Simulation summary

Sr<sub>3</sub>Pt<sub>8</sub>Au in R3m / DFT (r2SCAN) / energy above the hull (EAH) 34 meV atom⁻¹ / cohesive energy 5.26 eV atom⁻¹ / total density of states (TDOS) at E<sub>F</sub> 0.65 per eV per atom / γ<sub>bare</sub> 18.5 mJ/(mol K²) / crystal density 14.59 g/cm^3 / ΔE<sub>f</sub> with SOC -0.708 eV atom⁻¹
Zr2AgC in Cmcm / DFT (r2SCAN) / energy above the hull (EAH) 2 meV atom⁻¹ / cohesive energy 6.05 eV atom⁻¹ / total density of states (TDOS) at E<sub>F</sub> 0.66 per eV per atom / γ<sub>bare</sub> 6.20 mJ/(mol K²) / crystal density 7.44 g/cm^3
Sc<sub>2</sub>ZrRh<sub>3</sub> in P4/mmm / DFT (r2SCAN) / energy above the hull (EAH) 25 meV atom⁻¹ / cohesive energy 5.99 eV atom⁻¹ / total density of states (TDOS) at E<sub>F</sub> 0.64 per eV per atom / γ<sub>bare</sub> 9.12 mJ/(mol K²) / crystal density 7.97 g/cm^3
MgPd2Au8 in Immm / DFT (r2SCAN) / energy above the hull (EAH) 74 meV atom⁻¹ / cohesive energy 3.55 eV atom⁻¹ / total density of states (TDOS) at E<sub>F</sub> 0.33 per eV per atom / γ<sub>bare</sub> 8.5 mJ/(mol K²) / crystal density 15.54 g/cm^3 / ΔE<sub>f</sub> with SOC -0.160 eV atom⁻¹
HfPd<sub>4</sub>Au<sub>4</sub> in I4/mmm / DFT (r2SCAN) / energy above the hull (EAH) 0.0 meV atom⁻¹ / cohesive energy 4.51 eV atom⁻¹ / total density of states (TDOS) at E<sub>F</sub> 0.20 per eV per atom / γ<sub>bare</sub> 4.32 mJ/(mol K²) / crystal density 15.59 g/cm^3 / ΔE<sub>f</sub> with SOC -0.468 eV atom⁻¹
CuGeSe<sub>3</sub> in P2<sub>1</sub>/m / r2SCAN+rVV10 / energy above the hull (EAH) 87 meV atom⁻¹ / cohesive energy 3.45 eV atom⁻¹ / total density of states (TDOS) at E<sub>F</sub> 0.27 per eV per atom / γ<sub>bare</sub> 3.15 mJ/(mol K²) / crystal density 5.23 g/cm^3
Pd<sub>3</sub>Au<sub>2</sub>Al<sub>2</sub> in C2/m / DFT (r2SCAN) / energy above the hull (EAH) 77 meV atom⁻¹ / cohesive energy 4.32 eV atom⁻¹ / total density of states (TDOS) at E<sub>F</sub> 0.30 per eV per atom / γ<sub>bare</sub> 5.04 mJ/(mol K²) / crystal density 11.72 g/cm^3 / ΔE<sub>f</sub> with SOC -0.565 eV atom⁻¹
ZrMn<sub>6</sub>Al<sub>6</sub> in Imm2 / DFT (r2SCAN) / energy above the hull (EAH) 56 meV atom⁻¹ / cohesive energy 3.88 eV atom⁻¹ / total density of states (TDOS) at E<sub>F</sub> 0.38 per eV per atom / γ<sub>bare</sub> 11.8 mJ/(mol K²) / crystal density 4.99 g/cm^3
Y<sub>8</sub>PtAs<sub>3</sub>Te<sub>4</sub> in R-3m / r2SCAN+rVV10 / energy above the hull (EAH) 41 meV atom⁻¹ / cohesive energy 5.42 eV atom⁻¹ / total density of states (TDOS) at E<sub>F</sub> 0.39 per eV per atom / γ<sub>bare</sub> 14.9 mJ/(mol K²) / crystal density 6.34 g/cm^3 / ΔE<sub>f</sub> with SOC -1.666 eV atom⁻¹
Ti2Ir3Al2 in R-3m / DFT (r2SCAN) / energy above the hull (EAH) 75 meV atom⁻¹ / cohesive energy 6.37 eV atom⁻¹ / total density of states (TDOS) at E<sub>F</sub> 0.40 per eV per atom / γ<sub>bare</sub> 6.58 mJ/(mol K²) / crystal density 11.08 g/cm^3 / ΔE<sub>f</sub> with SOC -0.944 eV atom⁻¹
Mg<sub>4</sub>AgIn<sub>5</sub> in P4/mmm / DFT (r2SCAN) / energy above the hull (EAH) 24 meV atom⁻¹ / cohesive energy 2.28 eV atom⁻¹ / total density of states (TDOS) at E<sub>F</sub> 0.33 per eV per atom / γ<sub>bare</sub> 7.8 mJ/(mol K²) / crystal density 5.84 g/cm^3
La<sub>2</sub>IrPd<sub>3</sub>Ge<sub>4</sub> in P4mm / DFT (r2SCAN) / energy above the hull (EAH) 4 meV atom⁻¹ / cohesive energy 5.16 eV atom⁻¹ / total density of states (TDOS) at E<sub>F</sub> 0.55 per eV per atom / γ<sub>bare</sub> 13.0 mJ/(mol K²) / crystal density 9.28 g/cm^3 / ΔE<sub>f</sub> with SOC -0.881 eV atom⁻¹